1. BaTe (space group R3m): AM05 volume of the unit cell (hexagonal axes) 512.2 Å³, number of atoms in the cell 12, volume per atom 42.68 Å³
2. CdIn₂GeSb₄ (space group I-42m): r2SCAN meta-GGA unit-cell volume 534.5 Å³, number of atoms in the cell 16
3. Ca₃LaSbTe₃ (space group P4/nmm): r2SCAN meta-GGA volume of the conventional unit cell 534.2 Å³, number of formula units Z 2
4. InGa₂P₃ (space group P3m1): GFN1-xTB (tight binding) unit-cell volume 140.7 Å³, number of formula units Z 1
5. Ba₃FeSi₂O₈ (space group C2/m): r2SCAN meta-GGA volume of the unit cell 402.6 Å³, number of formula units Z 2, volume per atom 14.38 Å³
6. Ba2PtCuSb2 (space group P-6m2): mBEEF unit-cell volume (Z = 1) 176.6 Å³, volume per atom 29.44 Å³
7. MgP2O6 (space group C2/m): CHGNet 0.3.0+D3(BJ) (machine-learned potential) volume of the unit cell (Z = 2) 205.5 Å³, volume per atom 11.42 Å³
8. CaGa₂Se₄ (space group Fddd): r2SCANh unit-cell volume 5687 Å³, number of formula units Z 32
9. Ti₂CN (space group P4/mmm): LAK conventional cell volume (4 atoms) 40.24 Å³
10. SrCa (space group P4/mmm): PET-OMAD-S (machine-learned potential) conventional cell volume 91.81 Å³, number of formula units Z 1
11. zinc-blende ZnO: DFT-LDA cell volume V 90.29 Å³, number of formula units Z 4, volume per atom 11.29 Å³
12. Sc₂Hf₅O₁₃ (space group P1): r2SCAN meta-GGA unit cell volume (Z = 1) 226.6 Å³